r²SCAN+rVV10 run on La2AuAs (Cmcm) finished: single-crystal elastic constant C44 = 31.7 GPa, single-crystal elastic constant C55 = 55.2 GPa, single-crystal elastic constant C66 = 11.8 GPa
r²SCAN+rVV10 run on BaBiAs2 (C2/m) finished: CIELAB lightness L* = 73, CIE a* = -1, CIE b* = 2, metric chroma C*ab = 2